DFT results

Q: What does r²SCAN+rVV10 with HSE06 band edges give for the t-ZrO2(001)/cubic GaAs(100) interface?
A: The valence band discontinuity ΔE_v (positive if higher in the film) is -4.53 eV and the conduction band discontinuity ΔE_c (positive if higher in the film) is -0.14 eV.

Q: What does r²SCAN + SOC give for BeCdSn2As4 (I-4) (remark: The undoped crystal's own electrons and holes change the coefficient by 10 μV/K or more up to 10¹⁸ per cm³ at 600 K and up to 10¹⁹ at 900 K, and the second set's often at heavier doping and lower temperature too. Those values, of which some even have their sign reversed, hang on the gap, and on giving electrons and holes the same relaxation time. r2SCAN usually makes a gap too narrow. HSE06 gives these bands a gap of 0.77 eV)?
A: The thermoelectric power of the undoped crystal parallel to the a axis at 300 K is -478 μV K⁻¹, the thermoelectric power of the undoped crystal parallel to the a axis at 600 K is -262 μV K⁻¹, the thermoelectric power of the undoped crystal parallel to the a axis at 900 K is -174 μV K⁻¹, the undoped c-axis Seebeck coefficient at 300 K is -502 μV K⁻¹, the undoped c-axis Seebeck coefficient at 600 K is -206 μV K⁻¹ and the undoped c-axis Seebeck coefficient at 900 K is -67 μV K⁻¹.

Task: estimate the r²SCAN+U shifted to the HSE06 gap result for monoclinic Ba1 Mn6 O12 (C2/m).
Answer: n(0) 2.48, high-frequency dielectric constant 6.16, optical constant n at 589 nm 3.01, optical birefringence (λ → ∞) 0.187, birefringence (λ = 589 nm) 0.388 and absorption threshold for vertical transitions at α = 1 μm⁻¹ 2.07 eV

Task: estimate the DFT (r2SCAN) result for a (001) slab of gamma-Ti3O5 (O termination above Ti and O).
Answer: work function Φ 3.7 eV

Q: What does r²SCAN+U give for AcMoO3 (Imma)?
A: The electron effective mass m_n* (density of states) is 0.69 m0, the effective density of states at the conduction band edge at 300 K is 1.4e+19 cm⁻³, the energy separation to the next conduction band of the same spin is 0.36 eV, the effective mass of a hole (m*_h) is 4.0 m0, the density-of-states mass m_d* for holes is 13 m0 and the 300 K effective density of valence-band states N_V is 1.2e+21 cm⁻³.

Q: What does DFT (r2SCAN) give for orthorhombic La2 Pd1 S5 Zr1 (Cmc2_1)?
A: The 3p-projected electron count per S site in the occupied bands is 4.6 and the centre of gravity of the occupied S 3p states with respect to the Fermi energy is -3.86 eV.

Task: estimate the DFT (r2SCAN) result for cubic Cu1 Pd1 Sn1 Y1 (F-43m) (remark: metallic, and in good metals electrons carry most of the heat).
Answer: bulk/shear modulus ratio 3.86, P-wave velocity V_P 4.16 km/s, shear sound velocity 1.83 km/s, average sound velocity 2.06 km/s, Debye temperature 232 K and minimal lattice thermal conductivity (k_min) 0.62 W m⁻¹ K⁻¹

Q: What does DFT (r2SCAN) give for CeCm4N5 (R-3m)?
A: The total magnetization is 27.48 μB per formula unit, the saturation magnetization is 2.00 T and the spin polarisation at the Fermi level is -53 %.

Q: What does r²SCAN+U give for monoclinic Al1 Fe1 O6 Y2 (P2_1/c) (at 300 K)?
A: The lattice thermal conductivity (k_L) is 7.5 W m⁻¹ K⁻¹, the isotopically pure κ_ph is 7.5 W m⁻¹ K⁻¹, the lattice thermal conductivity κ_L for 100 nm grains is 4.7 W m⁻¹ K⁻¹, the thermal diffusivity α (lattice only) is 2.6 mm²/s, the constant-volume heat capacity is 2.92 MJ/(m³ K) and the specific-heat-weighted anharmonic phonon linewidth in percent of frequency is 1.9.

Task: estimate the HSE06 (on a learned potential's structures, which DFT didn't relax again where its forces were small, with any size correction from that potential's own relaxations, and in HSE06's lattice) result for orthorhombic Ga6 La4 O15 (Ima2).
Answer: lowest barrier to long-range interstitial Cu migration with the HSE06 hybrid functional 1.417 eV

Q: What does hybrid DFT (HSE06) give for monoclinic Al2 Ba3 Sb4 (C2/c)?
A: The total magnetic moment per atom is 0.0 μ_B/atom.

Task: estimate the r²SCAN+rVV10 result for face-centered cubic Rh(111) grown on trigonal CaMg2Sb2(0001) (remark: this method failed a lab check: work of separation).
Answer: ideal work of separation 2.25 J m⁻²

Task: estimate the DFT (r2SCAN) result for Hf2Co4Ga3 (C2/m).
Answer: principal EFG component V_zz at the Hf site 14.1 ×10²¹ V/m², η_Q(Hf) 0.26, absolute value of the nuclear quadrupole coupling constant of hafnium 1152 MHz and highest ν_NQR(Hf) 245 MHz

Q: What does r²SCAN+rVV10 shifted to the HSE06 gap give for monoclinic As1 Bi3 Se3 (P2_1/m)?
A: The n (λ = 589 nm, E at 17° to a) is 4.07, the refractive index along the b axis at 589 nm is 3.79 and the refractive index (589 nm, 13° from c) is 4.17.

Task: estimate the r²SCAN+U+rVV10 result for monoclinic Br5 Cu1 Mn1 (C2/c).
Answer: Cu magnetic moment -0.49 μ_B and Mn magnetic moment 4.09 μ_B

Task: estimate the DFT (r2SCAN) result for tetragonal B1 Cu1 Hg2 Se4 (I-4) (at 300 K).
Answer: lattice thermal conductivity (k_L) 0.68 W m⁻¹ K⁻¹, isotopically pure κ_ph 0.70 W m⁻¹ K⁻¹, lattice thermal conductivity κ_L for 100 nm grains 0.51 W m⁻¹ K⁻¹, thermal diffusivity α (lattice only) 0.40 mm²/s, constant-volume heat capacity 1.70 MJ/(m³ K) and specific-heat-weighted anharmonic phonon linewidth in percent of frequency 4.4

Q: What does r²SCAN and r²SCAN+rVV10 give for MgZnTe2 (Cm)?
A: The largest linear electro-optic coefficient is 2.79 pm/V, the maximum n³r is 44.3 pm/V and the highest n³r normalized by the relative permittivity in the field direction is 4.94 pm/V.

Task: estimate the hybrid DFT (HSE06) result for tetragonal Cl7 Cr2 Rb3 (I4/mmm).
Answer: maximum absolute local magnetic moment on Cr (atomic-sphere integration) 3.56 μ_B

Task: estimate the DFT (r2SCAN) result for orthorhombic Al9 Ca3 Mg2 (Immm).
Answer: Al–Al nearest-neighbor distance 2.65 Å, nearest-neighbour bond length d(Mg–Al) 2.80 Å and nearest-neighbour bond length d(Ca–Al) 3.19 Å

Task: estimate the r²SCAN+rVV10 with HSE06 band edges result for a vanadium-for-hafnium substitution in 1T-HfS2 (P-3m1).
Answer: spectral width of the emission at T = 300 K (e⁻ capture, initial q = 0) 0.37 eV

Q: What does r²SCAN+U give for monoclinic Li1 Ni2 O10 P3 (P2_1/m)?
A: The bulk/shear modulus ratio is 1.93, the P-wave velocity V_P is 7.41 km/s, the shear sound velocity is 4.10 km/s, the average sound velocity is 4.57 km/s, the Debye temperature is 620 K and the minimal lattice thermal conductivity (k_min) is 1.8 W m⁻¹ K⁻¹.

Q: What does DFT (r2SCAN) give for tetragonal Co3 Cr1 Ni4 (I4/mmm)?
A: The saturation magnetization is 1.27 T and the spin polarisation at the Fermi level is -26 %.

Task: estimate the r²SCAN + SOC result for mobile electrons in monoclinic F7 H1 K2 Ti1 (P2_1/m) (remark: The electrons are so heavy that they may hop rather than move in bands, which the calculation assumes).
Answer: Seebeck coefficient α for a doping density of 1e+18/cm³ at 300 K -896 μV K⁻¹, Seebeck coefficient α for a doping density of 1e+19/cm³ at 300 K -698 μV K⁻¹, Seebeck coefficient α for a doping density of 1e+20/cm³ at 300 K -499 μV K⁻¹ and Seebeck coefficient α for a doping density of 1e+21/cm³ at 300 K -300 μV K⁻¹

Task: estimate the hybrid DFT (HSE06) result for tetragonal Ge1 Mg1 Te2 (P4/mmm).
Answer: mean atomic volume 26 Å³ per atom

Task: estimate the DFT (r2SCAN) result for triclinic Fe2 Ir6 Ru1 (P-1).
Answer: principal EFG component V_zz at the Fe site 0.30 ×10²¹ V/m², η_Q(Fe) 0.54, principal EFG component V_zz at the Ru site 3.67 ×10²¹ V/m², absolute value of the nuclear quadrupole coupling constant of ruthenium 40.8 MHz and highest ν_NQR(Ru) 10.8 MHz

Task: estimate the r²SCAN+rVV10 result for tetragonal Ce1 O1 Se2 Sn1 (P4/nmm).
Answer: E_form -1.9 eV atom⁻¹

Task: estimate the r²SCAN+rVV10 result for CuIn5Se4S4 (P-42m).
Answer: energy separation between the two highest valence bands 0.00 eV

Q: What does r²SCAN+rVV10 give for rhombohedral Ba3As2O8(01-12) grown on rhombohedral CaCN2(11-20)?
A: The ideal work of separation is 1.15 J m⁻², the shortest interatomic distance across the interface is 2.22 Å and the interface dipole potential is -0.19 eV.

Task: estimate the DFT (r2SCAN) result for rhombohedral Mo6 Na1 Se8 (R-3).
Answer: calculated energy gap 0.0 eV

Q: What does PBEsol+DMFT at 600 K, paramagnetic give for ZrV3O9 (C2) (double counting: following, bands: pbesol, kelvin: 600)?
A: The PM-phase electronic gap within DMFT is 1.06 eV, the maximum single-axis long-lived local moment of the paramagnetic phase from DMFT is 0.97 μ_B and the largest equal-time local moment ⟨m_z²⟩^(1/2) from dynamical mean-field theory (DMFT) is 1.61 μ_B.

Q: What does DFT (r2SCAN) give for tetragonal Cu4 Hf1 S4 (I-42m)?
A: The rms displacement of Cu along c at 298 K is 0.127 Å, the r.m.s. amplitude of thermal vibration of Cu transverse to the c-axis at T = 298 K is 0.129 Å, the rms displacement of Hf along c at 298 K is 0.078 Å, the r.m.s. amplitude of thermal vibration of Hf transverse to the c-axis at T = 298 K is 0.069 Å, the rms displacement of S along c at 298 K is 0.097 Å and the r.m.s. amplitude of thermal vibration of S transverse to the c-axis at T = 298 K is 0.094 Å.

Task: estimate the DFT (r2SCAN) result for CaBe2Ge2-type NdNi2As2.
Answer: shear modulus G 58.0 GPa, Young's modulus E 151 GPa, Poisson's ratio 0.30, density ρ 8.27 g cm⁻³, bulk modulus under hydrostatic loading 129 GPa and universal elastic anisotropy index 0.13